- YScV2O8 (space group I-4m2), at 300 K: r2SCAN meta-GGA κL ∥ a (within one 100 nm grain) 2.4 W m⁻¹ K⁻¹, intragranular κ_lat along the b axis (grain size 100 nm) 2.4 W m⁻¹ K⁻¹, lattice thermal conductivity along the c axis within a single 100 nm grain 3.0 W m⁻¹ K⁻¹
- BaAl2Sb2O7 (space group R32), at 600 K: r2SCAN meta-GGA κL ∥ a (within one 100 nm grain) 1.4 W m⁻¹ K⁻¹, intragranular κ_lat along the b axis (grain size 100 nm) 1.4 W m⁻¹ K⁻¹, lattice thermal conductivity along the c axis within a single 100 nm grain 1.0 W m⁻¹ K⁻¹
- stillwellite-type SrBPO5, absolute temperature 300 K: r2SCAN meta-GGA κL ∥ a (within one 100 nm grain) 0.92 W m⁻¹ K⁻¹, intragranular κ_lat along the b axis (grain size 100 nm) 0.92 W m⁻¹ K⁻¹, lattice thermal conductivity along the c axis within a single 100 nm grain 3.1 W m⁻¹ K⁻¹
- CsDyS2 (space group #194), absolute temperature 600 K: r²SCAN+rVV10 κL ∥ a (within one 100 nm grain) 1.8 W m⁻¹ K⁻¹, intragranular κ_lat along the b axis (grain size 100 nm) 1.8 W m⁻¹ K⁻¹, lattice thermal conductivity along the c axis within a single 100 nm grain 0.94 W m⁻¹ K⁻¹
- La4SiO8 (space group #62), absolute temperature 600 K: r2SCAN meta-GGA κL ∥ a (within one 100 nm grain) 1.0 W m⁻¹ K⁻¹, intragranular κ_lat along the b axis (grain size 100 nm) 1.4 W m⁻¹ K⁻¹, lattice thermal conductivity along the c axis within a single 100 nm grain 1.6 W m⁻¹ K⁻¹
- VBr2 (space group #164), absolute temperature 600 K: r²SCAN+U+rVV10 κL ∥ a (within one 100 nm grain) 4.9 W m⁻¹ K⁻¹, intragranular κ_lat along the b axis (grain size 100 nm) 4.9 W m⁻¹ K⁻¹, lattice thermal conductivity along the c axis within a single 100 nm grain 0.45 W m⁻¹ K⁻¹
- perovskite TbMnO3, absolute temperature 600 K: r²SCAN+U κL ∥ a (within one 100 nm grain) 2.3 W m⁻¹ K⁻¹, intragranular κ_lat along the b axis (grain size 100 nm) 3.2 W m⁻¹ K⁻¹, lattice thermal conductivity along the c axis within a single 100 nm grain 2.5 W m⁻¹ K⁻¹
- BaSrBi2O6 (space group #4), absolute temperature 300 K: r2SCAN meta-GGA κL ∥ a (within one 100 nm grain) 1.4 W m⁻¹ K⁻¹, intragranular κ_lat along the b axis (grain size 100 nm) 1.4 W m⁻¹ K⁻¹, lattice thermal conductivity along the c axis within a single 100 nm grain 1.2 W m⁻¹ K⁻¹
- Gd2HfO5 (space group #15), absolute temperature 600 K: r2SCAN meta-GGA κL ∥ a (within one 100 nm grain) 1.4 W m⁻¹ K⁻¹, intragranular κ_lat along the b axis (grain size 100 nm) 1.3 W m⁻¹ K⁻¹, lattice thermal conductivity along the c axis within a single 100 nm grain 1.2 W m⁻¹ K⁻¹
- Ni3VO4(AsO4) (space group #12), absolute temperature 600 K: r²SCAN+U κL ∥ a (within one 100 nm grain) 3.7 W m⁻¹ K⁻¹, intragranular κ_lat along the b axis (grain size 100 nm) 4.5 W m⁻¹ K⁻¹, lattice thermal conductivity along the c axis within a single 100 nm grain 4.6 W m⁻¹ K⁻¹
- Ca2ScTaO6 (space group P21/m), at 300 K: r2SCAN meta-GGA κL ∥ a (within one 100 nm grain) 2.9 W m⁻¹ K⁻¹, intragranular κ_lat along the b axis (grain size 100 nm) 4.0 W m⁻¹ K⁻¹, lattice thermal conductivity along the c axis within a single 100 nm grain 2.9 W m⁻¹ K⁻¹
- Sr2ScGaSe5 (space group #36), absolute temperature 300 K: r²SCAN+rVV10 κL ∥ a (within one 100 nm grain) 3.0 W m⁻¹ K⁻¹, intragranular κ_lat along the b axis (grain size 100 nm) 0.77 W m⁻¹ K⁻¹, lattice thermal conductivity along the c axis within a single 100 nm grain 1.1 W m⁻¹ K⁻¹
- xenotime-type DyAsO4, absolute temperature 600 K: r2SCAN meta-GGA κL ∥ a (within one 100 nm grain) 3.8 W m⁻¹ K⁻¹, intragranular κ_lat along the b axis (grain size 100 nm) 3.8 W m⁻¹ K⁻¹, lattice thermal conductivity along the c axis within a single 100 nm grain 4.7 W m⁻¹ K⁻¹
- BaTa2O6 (space group #12), absolute temperature 600 K: r2SCAN meta-GGA κL ∥ a (within one 100 nm grain) 1.6 W m⁻¹ K⁻¹, intragranular κ_lat along the b axis (grain size 100 nm) 3.0 W m⁻¹ K⁻¹, lattice thermal conductivity along the c axis within a single 100 nm grain 1.3 W m⁻¹ K⁻¹
- FeSc2SnO6 (space group #1), absolute temperature 600 K: r²SCAN+U κL ∥ a (within one 100 nm grain) 3.4 W m⁻¹ K⁻¹, intragranular κ_lat along the b axis (grain size 100 nm) 3.3 W m⁻¹ K⁻¹, lattice thermal conductivity along the c axis within a single 100 nm grain 3.2 W m⁻¹ K⁻¹
- Sr2CaMgSe4 (space group #10), absolute temperature 300 K: r²SCAN+rVV10 κL ∥ a (within one 100 nm grain) 2.1 W m⁻¹ K⁻¹, intragranular κ_lat along the b axis (grain size 100 nm) 2.1 W m⁻¹ K⁻¹, lattice thermal conductivity along the c axis within a single 100 nm grain 2.0 W m⁻¹ K⁻¹